Calculated properties

Crystal	Symmetry	Functional	Remark	Result
V12Al3As	Pmmm	r2SCAN meta-GGA	-	total magnetic moment per formula unit 0.00 μB
BaAl₃Si	#123	r2SCAN meta-GGA	-	magnetic moment 0.00 μB/formula unit
Eu₄Sn₂Si₃Ge	#38	PBE+U	-	magnetic moment per formula unit 0.00 μB
LaFe₄Sb₁₂	#204	B3LYP	in its own antiferromagnetic order	total spin moment per formula unit 0.00 μB
Pb4Hf3TiO12	Pm	HSE06 hybrid DFT	-	net magnetisation per formula unit 0.00 μB
Ca₂TiReO₆	#14	r2SCAN meta-GGA	-	magnetic moment per formula unit 0.00 μB
2H-CsNiF₃	-	r²SCAN+U	the magnetic order is undecided	total magnetic moment per formula unit 2.0 μB
Cu₁₆Zn₈Sn₇ReS₃₂	#82	r2SCAN meta-GGA	the magnetic order is undecided	magnetic moment 1.00 μB/formula unit